Computed values

GFN1-xTB (tight binding) predicts that W2PtS4Se2 (space group Cm) (remark: doubtful: it relaxed to a cell whose proportions differ from the given one's by over 8%) has a volume of the unit cell (18 atoms) of 330.4 Å³.
PBEsol predicts that TiNb₃Al₁₂ (space group Im3̄m, no. 229) has a volume of the unit cell (32 atoms) of 498.8 Å³.